TiNiSi4 (space group R-3m) / PBEsol / volume of the conventional unit cell (hexagonal axes, 18 atoms) 260.0 Å³
LaAu2InO4 (space group Cmcm) / r2SCAN / volume of the conventional unit cell (64 atoms) 1074 Å³